Formula & Symmetry & Functional & Remark & Volume per atom [Å^3/atom] \\
\hline
Cs3FI2 & P-3m1 & SevenNet-0 (machine-learned potential) & doubtful: it relaxed to a cell whose proportions differ from the given one's by over 8% & 47 \\
Lu2Cu2SrPbS6 & Amm2 & AM05 & - & 20 \\
NiRuAl3 & Cmcm & PET-OMat-S (machine-learned potential) & - & 13 \\
CSi3 & C2/m & GFN1-xTB (tight binding) & - & 16 \\